First-principles data

We ran r²SCAN on gamma2-Cr5Al8 and found that its occupation n_3d per Cr atom is 5.2, its occupied Cr 3d band centre relative to EF is -2.25 eV, its occupation n_3p per Al atom is 2.2 and its occupied Al 3p band centre relative to EF is -4.02 eV. We ran r2SCAN+rVV10 on C6H18B3Cl6N3Si3 (R3c) and found that its occupation n_2p per N atom is 4.2, its DOS-weighted average of E − E_VBM over occupied N 2p states is -3.48 eV, its occupation n_1s per H atom is 0.7, its DOS-weighted average of E − E_VBM over occupied H 1s states is -5.45 eV, its occupation n_3p per Si atom is 1.5 and its DOS-weighted average of E − E_VBM over occupied Si 3p states is -4.37 eV. We ran r²SCAN on YCo2AsN (Cmcm, No. 63) and found that its occupation n_4p per As atom is 3.8, its occupied As 4p band centre relative to EF is -5.04 eV, its occupation n_2p per N atom is 4.2 and its occupied N 2p band centre relative to EF is -4.83 eV. We ran r²SCAN on Mg5Pd4Au (P4/mmm, No. 123) and found that its occupation n_4d per Pd atom is 9.7, its occupied Pd 4d band centre relative to EF is -3.24 eV, its occupation n_5d per Au atom is 9.8 and its occupied Au 5d band centre relative to EF is -5.09 eV. We ran r²SCAN on MgSc2Hf3N6 (C2/m, No. 12) and found that its occupation n_3d per Sc atom is 1.5, its occupied Sc 3d band centre relative to EF is -4.13 eV, its occupation n_5d per Hf atom is 2.2, its occupied Hf 5d band centre relative to EF is -4.97 eV, its occupation n_2p per N atom is 4.3 and its occupied N 2p band centre relative to EF is -4.85 eV. When Sc5GaS4 (I4/m, No. 87) is calculated with r²SCAN, the occupation n_3d per Sc atom is 1.9, the occupied Sc 3d band centre relative to EF is -3.25 eV, the occupation n_4s per Ga atom is 1.3, the occupied Ga 4s band centre relative to EF is -6.57 eV, the occupation n_4p per Ga atom is 2.7 and the occupied Ga 4p band centre relative to EF is -1.69 eV. We ran r²SCAN on Ag3Bi4O12 (Im-3, No. 204) and found that its occupation n_2p per O atom is 4.9 and its occupied O 2p band centre relative to EF is -3.27 eV. We ran r2SCAN+rVV10 on Sr2LaYS4 (P2/m, No. 10) and found that its occupation n_5d per La atom is 2.2, its occupation n_4f per La atom is 0.2, its occupied La 4f band centre relative to EF is -3.22 eV, its occupation n_4d per Y atom is 2.0, its occupation n_3p per S atom is 4.9 and its occupied S 3p band centre relative to EF is -4.69 eV. When Sr2PtCu3As4 (P-4m2, No. 115) is calculated with r²SCAN, the occupation n_5d per Pt atom is 9.1, the occupied Pt 5d band centre relative to EF is -3.43 eV, the occupation n_3d per Cu atom is 9.7, the occupied Cu 3d band centre relative to EF is -3.33 eV, the occupation n_4s per As atom is 1.8 and the occupied As 4s band centre relative to EF is -11.38 eV. We ran r2SCAN+rVV10 on Ba2Bi3 (P4/mbm, No. 127) and found that its occupation n_5p per Ba atom is 6.0, its occupied Ba 5p band centre relative to EF is -14.19 eV, its occupation n_6s per Bi atom is 1.9, its occupied Bi 6s band centre relative to EF is -10.71 eV, its occupation n_6p per Bi atom is 3.9 and its occupied Bi 6p band centre relative to EF is -2.29 eV. When ordered Hf0.5Zr1.5Co (Fmm2, No. 42) is calculated with r²SCAN, the occupation n_5d per Hf atom is 3.0, the occupied Hf 5d band centre relative to EF is -1.82 eV, the occupation n_4d per Zr atom is 3.1, the occupied Zr 4d band centre relative to EF is -1.79 eV, the occupation n_3d per Co atom is 7.8 and the occupied Co 3d band centre relative to EF is -2.15 eV. We ran r²SCAN on HfCoPdZn (F-43m, No. 216) and found that its occupation n_5d per Hf atom is 3.3, its occupied Hf 5d band centre relative to EF is -2.68 eV, its occupation n_3d per Co atom is 7.8, its occupied Co 3d band centre relative to EF is -2.12 eV, its occupation n_4d per Pd atom is 9.2 and its occupied Pd 4d band centre relative to EF is -4.03 eV. When Cu3CrS4 (I-42m, No. 121) is calculated with r²SCAN, the occupation n_3d per Cu atom is 9.6, the occupied Cu 3d band centre relative to EF is -2.33 eV, the occupation n_3d per Cr atom is 4.8, the occupied Cr 3d band centre relative to EF is -2.61 eV, the occupation n_3p per S atom is 4.8 and the occupied S 3p band centre relative to EF is -3.84 eV. We ran r²SCAN on ordered In0.5Ga0.5N (Pmc21, No. 26) and found that its occupation n_4p per Ga atom is 1.0, its DOS-weighted average of E − E_VBM over occupied Ga 4p states is -3.46 eV, its occupation n_2p per N atom is 4.2 and its DOS-weighted average of E − E_VBM over occupied N 2p states is -2.60 eV. We ran r²SCAN on TbNiB4 (I4/mmm, No. 139) and found that its occupation n_5d per Tb atom is 2.0, its occupied Tb 5d band centre relative to EF is -4.06 eV, its occupation n_3d per Ni atom is 8.7, its occupied Ni 3d band centre relative to EF is -2.76 eV, its occupation n_2p per B atom is 2.5 and its occupied B 2p band centre relative to EF is -4.92 eV. When La5Ga2Te2 (Cmce, No. 64) is calculated with r2SCAN+rVV10, the occupation n_5d per La atom is 2.1, the occupied La 5d band centre relative to EF is -1.86 eV, the occupation n_4f per La atom is 0.1, the occupied La 4f band centre relative to EF is -1.51 eV, the occupation n_4s per Ga atom is 1.1 and the occupied Ga 4s band centre relative to EF is -5.72 eV.